First-principles data

Ca₅Ge₃ (space group No. 140) by DFT (r2SCAN) => average Bader volume per Ca atom 16.5 Å^3, average Bader volume per Ge atom 45.6 Å^3
ZnNiFeScO₅ (space group No. 156) by r2SCAN+U => net magnetic moment μ 0.0 μ_B/atom